{"formula": "α-CuGaO2", "case": "Cu-site Pr, at the allowed chemical potentials that minimize its formation energy", "xc": "r²SCAN with HSE06 band edges", "remark": "further charges may be stable", "defect formation energy at mid-gap [eV]": 4.10}
{"formula": "RbPuBrCl3", "sg": "#12", "xc": "r²SCAN+rVV10", "formation energy per atom [eV atom⁻¹]": -2.32}
{"formula": "SbF3", "sg": "#12", "case": "121Sb Mössbauer spectrum", "xc": "r²SCAN+rVV10", "δ(Sb) relative to InSb [mm/s]": -7.02, "Sb quadrupole coupling constant [mm/s]": 16.47, "principal EFG component Vzz at the Sb site [×10²¹ V/m²]": -37.6, "Sb quadrupolar asymmetry parameter ηQ": 0.03}
{"formula": "Y2Co3P4", "sg": "#115", "xc": "DFT-r2SCAN", "principal EFG component Vzz at the Y site [×10²¹ V/m²]": 2.35, "Y quadrupolar asymmetry parameter ηQ": 0.58}
{"formula": "tetragonal SnO(001)/tetragonal Cu2ZnGeS4(001) heterostructure", "xc": "r²SCAN+rVV10 with HSE06 band edges", "valence band discontinuity ΔEv (positive if higher in the film) [eV]": 0.23, "conduction band discontinuity ΔEc (positive if higher in the film) [eV]": -1.18}
{"formula": "β-Cu3Fe4V6O24", "xc": "r²SCAN+U", "maximum sphere-projected spin moment [Bohr magnetons]": 3.92}
{"formula": "Tm2(SO4)3", "sg": "Pbcn", "xc": "DFT-HSE06", "volume [A^3/atom]": 15.8}
{"formula": "LiNiCr4Se8", "sg": "#216", "xc": "DFT-r2SCAN", "average partial charge on lithium by Bader partitioning [e]": 0.87, "average partial charge on nickel by Bader partitioning [e]": 0.64, "average partial charge on chromium by Bader partitioning [e]": 1.25, "average partial charge on selenium by Bader partitioning [e]": -0.82}